Calculated properties

* TiNi2Si2 (titanium nickel silicide) [I4/mmm]: r2SCAN+rVV10 (remark: the magnetic order is undecided) total spin moment per formula unit 0.38 μB
* TiNiGeSb [P4/nmm]: r2SCAN+rVV10 (remark: the magnetic order is undecided) total spin moment per formula unit 0.00 μB
* CaTeF6 [P1]: r2SCAN+rVV10 total spin moment per formula unit 0.00 μB
* CrNb2CN2 [Imm2]: DFT-r2SCAN (remark: another spin order may be lower) total spin moment per formula unit 2.34 μB
* ScMoIBr5 [Pmma]: r2SCAN+U+rVV10 total spin moment per formula unit 0.00 μB
* CuGaSnSe4 (copper gallium tin selenide) [I-4]: DFT-r2SCAN total spin moment per formula unit 0.00 μB
* CaCoO2 (calcium cobalt oxide) [Cmmm]: SCAN+rVV10 (remark: another spin order may be lower) total spin moment per formula unit 3.0 μB
* NaCl-type scandium monocarbide: DFT-r2SCAN total spin moment per formula unit 0.00 μB